First-principles data

rhombohedral AlGa3Sb4 (#160)
functional: GGA-PBEsol
unit-cell volume (hexagonal axes): 688.7 Å³
number of formula units Z: 3
volume per atom: 28.70 Å³

trigonal InSe (indium(II) selenide) (#164)
functional: r²SCAN
unit cell volume (4 atoms): 123.4 Å³
volume per atom: 30.85 Å³